Calculated properties

We ran r2SCAN+rVV10 on ordered GaSb0.5P0.5 (space group P-4m2) and found that its effective mass of electrons is 0.12 m₀. When ScRb2CsCl6 (space group P2_1/c) is calculated with r2SCAN+rVV10, the effective mass of electrons is 8.50 m₀. When C12H44N4O16P4 (space group P-1) is calculated with r2SCAN+rVV10, the effective mass of electrons is 1.00 m₀. We ran mBEEF on ordered Sc0.625Ga0.375N (space group Cmmm) and found that its effective mass of electrons is 0.35 m₀. When PtHfSrBaO6 (space group Cm) is calculated with WC (remark: doubtful), the effective mass of electrons is 0.47 m₀. We ran r2SCAN+U on LiMn2SbO6 (space group R3) and found that its effective mass of electrons is 2.20 m₀. We ran DFT-r2SCAN on Pb2Nb2O15Se4 (space group C2/c) and found that its effective mass of electrons is 15.00 m₀. When NaAu3ZrTe4 (space group P-42m) (-3.6% biaxial strain in the (100) plane) is calculated with r2SCAN+SOC, the effective mass of electrons is 0.68 m₀. We ran DFT-r2SCAN on ordered GeHf0.5Zr0.5O3 (space group Pc) ((2,2) superlattice) (remark: doubtful) and found that its effective mass of electrons is 0.80 m₀. We ran r2SCAN+rVV10 on MnOSe (space group Pnma) and found that its effective mass of electrons is 0.92 m₀. We ran r2SCAN+rVV10 on Sr2GeSe2S2 (space group P2_1/m) and found that its effective mass of electrons is 0.69 m₀. We ran r2SCAN+D4 on Li3H3As2 (space group Pm) (remark: doubtful) and found that its effective mass of electrons is 0.55 m₀.